Calculated properties

LaPtSn [P-6m2] / DFT (PBEsol) / unit cell volume: 72.06 Å³ / number of atoms in the cell: 3
CaTlO6I [P312] / PBEsol+D3 / unit cell volume: 128.4 Å³ / number of formula units Z: 1
V6GaSi [Pm-3] / PET-MAD-S 1.6 (machine-learned potential) / unit cell volume (Z = 1): 105.1 Å³
ordered Hf0.25Zr0.75O2 [P-4m2] / DFT (PBEsol) / unit cell volume: 132.2 Å³ / number of atoms in the cell: 12
HfTi4Te4 [I4/m] / r2SCAN meta-GGA / unit cell volume (18 atoms): 398.2 Å³
Ga4Se7S [P1] / HSE06 hybrid DFT / unit cell volume: 321.8 Å³ / number of atoms in the cell: 12
Li3H2F [Immm] / HSE06 hybrid DFT / unit cell volume: 96.73 Å³ / number of atoms in the cell: 12
Ba2ZrTiO6 [P4/mmm] / DFT (PBE) / unit cell volume: 140.6 Å³ / number of atoms in the cell: 10
1T-tin diselenide / DFT-LDA / unit cell volume: 73.61 Å³ / number of atoms in the cell: 3
Cs2GaReO6 [P-1] / r2SCAN meta-GGA / unit cell volume (Z = 2): 430.8 Å³
SrMnRuAs2 [F222] / SevenNet-0 (machine-learned potential) (remark: not the ground state) / unit cell volume (Z = 4): 394.7 Å³
Ag4SiGeSe2Te4 [Cm] / HSE06 hybrid DFT / unit cell volume: 697.1 Å³ / number of formula units Z: 2 / volume per atom: 29.05 Å³